DFT results

MACE-MPA-0 (machine-learned potential) run on orthorhombic MgAs2 (Pna21, No. 33) finished: volume of the conventional unit cell (12 atoms) = 330.7 Å³, volume per atom = 27.56 Å³